{"formula": "AgIn2Sn2", "sg": "Fmm2", "xc": "PBEsol", "lattice constant a [Å]": 3.548, "cell length b [Å]": 5.320, "c-axis length [Å]": 25.43, "crystal density [g/cm3]": 7.955, "mean NN distance [Å]": 3.001}
{"formula": "Si_(1−x)Ge_x (x = 18%) doped with 10^19.35 cm⁻³ Ga and grown at 800 °C", "xc": "VASP (PBEsol with hybrid band edges)", "base-10 logarithm of the hole concentration per cm³": 19.35, "base-10 logarithm of the equilibrium solubility in cm⁻³": 19.54, "dopant chemical potential relative to saturation [eV]": -0.0825}
{"formula": "La2MnFeO6", "sg": "P-1", "xc": "r2SCAN+U", "site magnetic moment (max.) [μB]": 3.93, "magnetization [T]": 0.38, "ferromagnetic stabilization energy relative to the lowest competing magnetic order [meV per magnetic atom]": -84}
{"formula": "CaAl2Si2-type BaMg2As2", "xc": "PBE+D3(BJ)", "CBM effective mass [mₑ]": 0.36}
{"formula": "Ca11N8", "sg": "P-1", "xc": "r2SCAN", "site magnetic moment (max.) [μB]": 0.53, "magnetization [T]": 0.00}
{"formula": "MgIn5", "sg": "P-62m", "case": "(10-10) facet, slab thickness = 20.2 Å", "xc": "r2SCAN", "work function [eV]": 4.01}
{"formula": "GaOI", "sg": "Pca21", "xc": "vdW-DF3-opt2", "crystal density [g/cm3]": 4.90, "formation energy with respect to competing phases [meV per atom]": 34}
{"formula": "CdHgS2", "sg": "P3m1", "case": "external pressure of 6 GPa", "xc": "PBEsol", "volume per atom [A^3/atom]": 23.2}
{"formula": "TaWC", "sg": "P3m1", "xc": "PBEsol", "electron-phonon resistivity at 300 K [μΩ cm]": 10.7}
{"formula": "CdCaO2", "sg": "P-4m2", "case": "V_Ca^0, supercell size: 32 atoms", "xc": "PBEsol", "average outward displacement of the defect's nearest neighbors [Å]": 0.282, "maximum atomic displacement in the host lattice [Å]": 0.309}
{"formula": "anti-ThCr2Si2-type La2BiO2", "case": "V_Bi^0, supercell size: 25 atoms", "xc": "r2SCAN", "DOS near EF (about ±0.4 eV) [states/eV per atom]": 0.219}
{"formula": "Ni2Ga3", "sg": "P-3m1", "xc": "PBEsol", "lowest optical-branch frequency at the BZ center (negative for an imaginary mode) [1/cm]": 128.4}